Ca2Cu2Sn [Cmmm]
functional: HISS
cell volume V (Z = 2): 229.5 Å³
volume per atom: 22.95 Å³

Cu8Sn3 [C2/m]
functional: PBEsol
unit cell volume (Z = 2): 312.5 Å³

SrAgBi [P63/mmc]
functional: LDA
unit cell volume: 168.4 Å³
number of formula units Z: 2
volume per atom: 28.07 Å³

InAlTe2 [R3m]
functional: r2SCAN+rVV10
cell volume (hexagonal axes, 12 atoms): 398.8 Å³

CoP2 [P21/c]
functional: PET-MAD-S 1.6+D3(BJ) (machine-learned potential)
volume of the conventional unit cell (Z = 4): 153.4 Å³

ZrNi2Zn3 [P6/mmm]
functional: PBEsol
volume of the unit cell (6 atoms): 82.73 Å³

Ni3In2Bi2 [C2/m]
functional: vdW-DF-C09
cell volume (Z = 2): 268.0 Å³

NbMo3 [P4/mmm]
functional: PET-MAD-S 1.6 (machine-learned potential)
conventional cell volume: 64.87 Å³
number of atoms in the cell: 4

NiSiAs [F-43m]
functional: PBEsol
unit cell volume: 178.6 Å³
number of formula units Z: 4

Sc4Rh5In [P4/mmm]
functional: MACE-MPA-0 (machine-learned potential)
conventional cell volume (10 atoms): 168.0 Å³
volume per atom: 16.80 Å³

CaInAlTe4 [P4/nbm]
functional: r2SCANh+SOC
unit cell volume: 472.4 Å³
number of atoms in the cell: 14

Mn2Co3Sn [P-3m1]
functional: MACE-MPA-0 (machine-learned potential)
unit-cell volume (6 atoms): 77.59 Å³

RbBeAs [P-6m2]
functional: PET-OMAD-S (machine-learned potential)
cell volume: 71.13 Å³
number of atoms in the cell: 3

tetragonal spinel LiZnNbO4
functional: HSE06+D3
conventional cell volume (28 atoms): 300.4 Å³

Na2YInI6 [R3]
functional: LDA
unit-cell volume (hexagonal axes, 30 atoms): 1117 Å³
volume per atom: 37.24 Å³

Hf2Nb2CN3 [P4mm]
functional: r2SCAN+rVV10
volume of the unit cell: 90.52 Å³
number of atoms in the cell: 8

La2PbI2 [R-3m]
functional: r2SCAN+D3(BJ)
unit cell volume (hexagonal axes): 609.2 Å³
number of atoms in the cell: 15
volume per atom: 40.61 Å³

Pt6CuZn5 [Immm]
functional: r²SCAN
cell volume V (Z = 2): 336.2 Å³

InLiO [P4/mmm]
functional: SevenNet-l3i5 (machine-learned potential)
volume of the conventional unit cell (Z = 1): 40.37 Å³
volume per atom: 13.46 Å³

Mg2ZnSn [Fm-3m]
functional: r²SCAN
volume of the unit cell (Z = 4): 332.3 Å³
volume per atom: 20.77 Å³

LiZrCu2Au2 [Imm2]
functional: PBEsol
volume of the conventional unit cell (12 atoms): 192.1 Å³

EuAuSn2 [Cmcm]
functional: PBE+U
unit cell volume: 873.9 Å³
number of formula units Z: 8

ZnRh2Se4 [Fd-3m]
functional: r²SCAN
conventional cell volume: 1142 Å³
number of formula units Z: 8
volume per atom: 20.40 Å³

Nb4CuGe [I422]
functional: r²SCAN
unit-cell volume (12 atoms): 198.2 Å³

ZrSiC2 [P63mc]
functional: PBE
volume of the conventional unit cell (Z = 2): 107.4 Å³

SrAl2ZrO6 [I-42m]
functional: MACE-MPA-0+D3(BJ) (machine-learned potential)
conventional cell volume (20 atoms): 204.7 Å³

Ta5Zn [P-62m]
functional: optB86b-vdW
cell volume V: 106.2 Å³
number of atoms in the cell: 6

PtGe2 [Fm-3m]
functional: MACE-MPA-0 (machine-learned potential)
unit cell volume (Z = 4): 223.6 Å³

Ge4Sn4S2Te5Se [P2/m]
functional: PBEsol
unit cell volume: 412.7 Å³
number of formula units Z: 1

Ni4TiSi3 [Cmm2]
functional: MACE-MPA-0 (machine-learned potential)
unit-cell volume (16 atoms): 190.8 Å³

Ga2Al2PAs3 [Fmm2]
functional: revPBE0+SOC
cell volume: 721.2 Å³
number of formula units Z: 4

Se [Pm-3m]
functional: vdW-DF3-opt1
volume of the conventional unit cell (1 atom): 22.13 Å³